{"compound": "Pt2Cu", "system": "slab model of the (0001) surface, ≈13 Å thick, Pt → Ni substitution at the outermost Pt sites", "method": "PBEsol+DMFT", "Sommerfeld parameter γ [mJ/(mol K²)]": 58.59}
{"compound": "tetragonal Rh3PdZn4", "space_group": "I4/mmm", "method": "DFT (r2SCAN)", "hull distance [meV atom⁻¹]": 0.0, "cohesive energy [eV atom⁻¹]": 3.79, "density of states at the Fermi level [per eV per atom]": 0.36, "bare linear specific-heat coefficient γ_b [mJ/(mol K²)]": 6.88, "density [g/cm3]": 10.47}
{"compound": "rhombohedral Pd12Au6Sn", "space_group": "R-3", "method": "DFT (r2SCAN)", "hull distance [meV atom⁻¹]": 3, "cohesive energy [eV atom⁻¹]": 4.03, "density of states at the Fermi level [per eV per atom]": 0.57, "bare linear specific-heat coefficient γ_b [mJ/(mol K²)]": 25.5, "density [g/cm3]": 14.15, "ΔH_f (incl. SOC) [eV atom⁻¹]": -0.192}
{"compound": "tetragonal Rh2ZnIn", "space_group": "P4/mmm", "method": "DFT (r2SCAN)", "hull distance [meV atom⁻¹]": 20, "cohesive energy [eV atom⁻¹]": 4.18, "density of states at the Fermi level [per eV per atom]": 0.32, "bare linear specific-heat coefficient γ_b [mJ/(mol K²)]": 3.00, "density [g/cm3]": 10.74}
{"compound": "hexagonal WMoCo2P4", "space_group": "P-6m2", "method": "DFT (r2SCAN)", "hull distance [meV atom⁻¹]": 0.0, "cohesive energy [eV atom⁻¹]": 5.13, "density of states at the Fermi level [per eV per atom]": 0.46, "bare linear specific-heat coefficient γ_b [mJ/(mol K²)]": 8.64, "density [g/cm3]": 8.29, "ΔH_f (incl. SOC) [eV atom⁻¹]": -0.550}
{"compound": "V3MoO6", "space_group": "R3", "method": "r2SCAN+U", "heat capacity at 50 K and constant volume [J/(mol K)]": 15, "heat capacity at 100 K and constant volume [J/(mol K)]": 61, "heat capacity at 200 K and constant volume [J/(mol K)]": 145, "heat capacity at 298 K and constant volume [J/(mol K)]": 190, "heat capacity at 600 K and constant volume [J/(mol K)]": 232, "heat capacity at 1000 K and constant volume [J/(mol K)]": 243}
{"compound": "cubic RuCoCuAl (110)", "space_group": "F-43m", "system": "4.1 Å slab", "method": "PBEsol+DMFT", "Sommerfeld parameter γ [mJ/(mol K²)]": 44.36}
{"compound": "monoclinic Cu2ZnSiSe2S2", "space_group": "C2", "method": "harmonic phonons in HSE06 (as a correction to r2SCAN's)", "lattice vibrational entropy at 298 K from HSE06 harmonic phonons [J/(mol K)]": 252.8, "heat capacity at 298 K in the harmonic approximation (HSE06) [J/(mol K)]": 180.0, "HSE06 ratio of the top to the bottom of the first phonon gap (1 if gapless)": 1.03, "HSE06 highest zone-center phonon frequency without the non-analytical correction [1/cm]": 497, "largest imaginary phonon frequency (HSE06, given as negative, 0 if none) [1/cm]": 0, "lowest HSE06 optical phonon frequency at Γ (negative if imaginary) [1/cm]": 72}